Computed values

Task: estimate the DFT-PBEsol result for cubic CoNi7 [Fm-3m] (at the lattice parameters of CoIr7).
Answer: lowest optical phonon frequency at Γ (imaginary shown as negative) 78.95 1/cm